First-principles data

Q: What does r2SCANh give for calcium zinc oxysulfide (P3m1)?
A: The volume of the unit cell (Z = 1) is 68.88 Å³ and the volume per atom is 17.22 Å³.

Task: estimate the r2SCAN meta-GGA result for GeNb3N4 (R-3m).
Answer: volume of the unit cell (hexagonal axes) 276.2 Å³, number of formula units Z 3 and volume per atom 11.51 Å³

Task: estimate the PET-OMAD-S (machine-learned potential) result for calcium metastannate (Cmcm).
Answer: volume of the unit cell 243.0 Å³, number of formula units Z 4 and volume per atom 12.15 Å³

Task: estimate the AM05 result for MgSbTe2Br (C2/m).
Answer: volume of the unit cell 635.9 Å³, number of atoms in the cell 20 and volume per atom 31.79 Å³

Task: estimate the r2SCAN+rVV10 result for LiRhPb4 (I4/mcm).
Answer: volume of the unit cell 561.1 Å³ and number of formula units Z 4

Q: What does HISS+SOC give for YSi (Cmcm)?
A: The volume of the unit cell (16 atoms) is 344.9 Å³.

Task: estimate the SevenNet-l3i5 (machine-learned potential) result for Y3MgZnGa (Cm).
Answer: volume of the unit cell 289.0 Å³ and number of atoms in the cell 12

Task: estimate the DFT (PBE) result for CdHfMoO6 (P312).
Answer: volume of the unit cell 118.4 Å³, number of formula units Z 1 and volume per atom 13.15 Å³

Q: What does r2SCAN meta-GGA give for Pd3AuO4 (Cmmm)?
A: The volume of the unit cell is 210.2 Å³ and the number of formula units Z is 2.

Task: estimate the r2SCAN+U result for ZnMnF5 (C2/c).
Answer: volume of the unit cell (Z = 4) 353.9 Å³ and volume per atom 12.64 Å³

Task: estimate the HSE06 hybrid DFT result for rocksalt strontium monosulfide (Fm-3m).
Answer: volume of the unit cell (Z = 4) 219.5 Å³

Task: estimate the SevenNet-0+D3(BJ) (machine-learned potential) result for Rb2PbGeO4 (C2).
Answer: volume of the unit cell 337.2 Å³ and number of atoms in the cell 16

Q: What does DFT (PBEsol) give for Nb2Ag (Fmmm)?
A: The volume of the unit cell is 205.1 Å³, the number of formula units Z is 4 and the volume per atom is 17.10 Å³.

Task: estimate the DFT (PBE) result for Na3BiO3 (R3m).
Answer: volume of the unit cell (hexagonal axes) 353.9 Å³ and number of atoms in the cell 21

Q: What does revTPSS give for calcium subnitride (R-3m)?
A: The volume of the unit cell (hexagonal axes) is 215.3 Å³ and the number of formula units Z is 3.

Q: What does r2SCAN meta-GGA give for strontium tin oxide (Cmcm)?
A: The volume of the unit cell is 266.2 Å³ and the number of formula units Z is 4.

Q: What does PET-OMAD-S (machine-learned potential) give for Ca3CdF8 (Pm-3m)?
A: The volume of the unit cell is 158.6 Å³ and the number of atoms in the cell is 12.

Task: estimate the PET-MAD-S 1.6+D3(BJ) (machine-learned potential) result for MgAl2H8 (P-3m1).
Answer: volume of the unit cell (11 atoms) 133.1 Å³ and volume per atom 12.10 Å³

Q: What does r2SCAN meta-GGA give for V5Co2B12 (Immm)?
A: The volume of the unit cell (38 atoms) is 293.4 Å³ and the volume per atom is 7.720 Å³.

Q: What does HSE06 hybrid DFT give for LuAgTe2 (P-42_1m)?
A: The volume of the unit cell is 231.1 Å³ and the number of atoms in the cell is 8.

Q: What does vdW-DF3-opt1 give for InB2P2Sb (P3m1)?
A: The volume of the unit cell (Z = 1) is 109.2 Å³ and the volume per atom is 18.21 Å³.

Q: What does r2SCAN meta-GGA give for NaTl-type LiGa?
A: The volume of the unit cell is 235.0 Å³ and the number of formula units Z is 8.

Task: estimate the r2SCAN+D3(BJ) result for Hf2TiSe4Te2 (Cm).
Answer: volume of the unit cell (Z = 2) 470.2 Å³

Q: What does r2SCAN meta-GGA give for Pb4SnS5 (C2/m)?
A: The volume of the unit cell (20 atoms) is 524.9 Å³.

Q: What does rigid-ion Morse (force field) give for Ba2SrTi3O9 (P4mm) (remark: doubtful)?
A: The volume of the unit cell is 188.6 Å³ and the number of formula units Z is 1.

Q: What does DFT-LDA give for Ba2LuSbO6 (Fm-3m)?
A: The volume of the unit cell is 562.5 Å³ and the number of atoms in the cell is 40.

Task: estimate the rVV10 result for Ge2S3 (C2/m) (remark: doubtful: it relaxed to a cell whose proportions differ from the given one's by over 8%).
Answer: volume of the unit cell 202.1 Å³ and number of atoms in the cell 10

Task: estimate the r2SCAN meta-GGA result for Sc2H2S (P-3m1).
Answer: volume of the unit cell (Z = 1) 62.40 Å³

Task: estimate the DFT (PBEsol) result for Mo6PtCu (Pm-3).
Answer: volume of the unit cell (8 atoms) 118.6 Å³

Q: What does HSEsol give for monoclinic Cu2GeS3 (Cc)?
A: The volume of the unit cell (24 atoms) is 430.8 Å³.

Task: estimate the rMS-RPBEl result for plutonium selenide (Fm-3m).
Answer: volume of the unit cell 198.3 Å³ and number of atoms in the cell 8

Task: estimate the r2SCAN meta-GGA result for NaLiBa2H6 (Pmmn).
Answer: volume of the unit cell 346.4 Å³, number of atoms in the cell 20 and volume per atom 17.32 Å³